tetragonal BaSrCu₂S₂F₂ in P4mm
functional: SevenNet-0 (machine-learned potential)
cell volume: 146.4 Å³
number of atoms in the cell: 8

HfGa2Al3 in P-4m2
functional: HSE06 hybrid DFT
cell volume: 107.9 Å³
number of formula units Z: 1

hexagonal La₂Rh₂Br in P6₃/mmc
functional: r2SCAN+rVV10
cell volume (10 atoms): 265.5 Å³
volume per atom: 26.55 Å³

orthorhombic Rb₂KPtGe₄ in Pmmn
functional: r2SCAN+rVV10
cell volume (Z = 2): 491.7 Å³

rhombohedral MgPbF₆ in R3̄
functional: r2SCAN meta-GGA
cell volume (hexagonal axes, Z = 3): 329.7 Å³

tetragonal V₇Ir in I4/mmm
functional: HSE06 hybrid DFT
cell volume (16 atoms): 207.9 Å³
volume per atom: 12.99 Å³

trigonal Al₂NP in P3m1
functional: DFT-LDA
cell volume: 58.73 Å³
number of formula units Z: 1

rhombohedral Mg₂CoCr₃S₈ in R3̄m
functional: r2SCAN meta-GGA
cell volume (hexagonal axes): 768.2 Å³
number of formula units Z: 3

tetragonal MoNi₂Al in P4/mmm
functional: DFT-LDA
cell volume: 47.22 Å³
number of formula units Z: 1
volume per atom: 11.81 Å³

monoclinic Sr₂CdO₂Br₂ in C2/m
functional: r2SCAN-L
cell volume (Z = 2): 326.4 Å³
volume per atom: 23.31 Å³

rhombohedral Ba₂BiTaO₆
functional: SevenNet-0+D3(BJ) (machine-learned potential)
cell volume (hexagonal axes, 30 atoms): 478.7 Å³

monoclinic MoAu in P2₁/m
functional: PET-OMAD-S (machine-learned potential)
cell volume: 65.65 Å³
number of formula units Z: 2

rhombohedral Hg₂PI in R3m
functional: vdW-DF-cx
cell volume (hexagonal axes, Z = 3): 376.9 Å³
volume per atom: 31.41 Å³

rhombohedral Sr₂CuSi in R3m
functional: r2SCAN meta-GGA
cell volume (hexagonal axes, Z = 3): 378.0 Å³

rhombohedral Sr₂₄Nb₁₅O₆₀(SeO₄) in R3m
functional: r2SCAN meta-GGA
cell volume (hexagonal axes, Z = 3): 4870 Å³

Ba2CuO2Te in P4/mmm
functional: DFT (PBE)
cell volume: 137.5 Å³
number of formula units Z: 1
volume per atom: 22.92 Å³

tetragonal HfAlC₂ in P4/mmm
functional: DFT (PBEsol)
cell volume (Z = 1): 45.00 Å³

trigonal CaMgAu₂Si₂ in P3̄m1
functional: PET-OMat-S (machine-learned potential)
cell volume (Z = 1): 116.4 Å³
volume per atom: 19.40 Å³

tetragonal TiSiO₄ in I4₁md
functional: r2SCAN meta-GGA
cell volume: 219.6 Å³
number of atoms in the cell: 24
volume per atom: 9.152 Å³

zincblende AlSb
functional: r2SCAN+D3(BJ)
cell volume (8 atoms): 231.6 Å³

trigonal Hf₂NbMoN₄ in P3m1
functional: DFT (PBE)
cell volume: 90.26 Å³
number of formula units Z: 1

orthorhombic Mo₂Si₃C₅ in Imm2
functional: r2SCAN meta-GGA
cell volume (20 atoms): 229.5 Å³

hexagonal GaN in P6₃/mmc
functional: GFN1-xTB (tight binding)
cell volume (Z = 2): 45.30 Å³

tetragonal Cd₃STe₂ in I4/mmm
functional: PET-OMat-S (machine-learned potential)
cell volume: 320.1 Å³
number of atoms in the cell: 12

triclinic Zn₂HgS₃ in P1
functional: DFT (PBEsol)
cell volume (Z = 2): 228.0 Å³
volume per atom: 19.00 Å³

HfRuFeAl in F-43m
functional: r2SCAN meta-GGA
cell volume (16 atoms): 231.2 Å³

rhombohedral InAlO₃ in R32
functional: DFT (PBEsol)
cell volume (hexagonal axes, Z = 6): 317.2 Å³
volume per atom: 10.57 Å³

HfPt2S6 in R-3
functional: optB86b-vdW
cell volume (hexagonal axes): 546.3 Å³
number of atoms in the cell: 27
volume per atom: 20.23 Å³

hexagonal CsRbNaP in P6₃mc
functional: SevenNet-l3i5 (machine-learned potential)
cell volume (8 atoms): 295.7 Å³

tetragonal BaSrTiSnO₆ in P4₂/mmc
functional: rigid-ion Morse (force field)
remark: doubtful: the cells may differ in a second way, such as a distortion that only some of them made, so their differences needn't come from the stated change
cell volume (20 atoms): 261.3 Å³

cubic Ta₃Sn in Pm3̄n
functional: PET-OMat-S (machine-learned potential)
cell volume (8 atoms): 150.7 Å³
volume per atom: 18.84 Å³

triclinic Mn₁₁NiP₂₃N in P1
functional: r2SCAN meta-GGA
cell volume: 486.0 Å³
number of atoms in the cell: 36
volume per atom: 13.50 Å³